Simulation summary

rhombohedral VWCrRh₉ (space group R3m) | DFT (r2SCAN) | n(V 3d) per atom summed over filled states 3.7 | centroid of the occupied V 3d PDOS (EF = 0) -2.35 eV | n(W 5d) per atom summed over filled states 4.7 | centroid of the occupied W 5d PDOS (EF = 0) -3.52 eV | n(Cr 3d) per atom summed over filled states 4.9 | centroid of the occupied Cr 3d PDOS (EF = 0) -2.22 eV